Computed values

formula & symmetry & theory & result \\
\hline
ordered W$_{0.5}$Mo$_{0.5}$ & P4/nmm, #129 & r²SCAN & unit cell volume (4 atoms) 63.04 Å³ \\
KPF6 & Fm-3m & vdW-DF3-opt1 & unit cell volume (32 atoms) 604.2 Å³ \\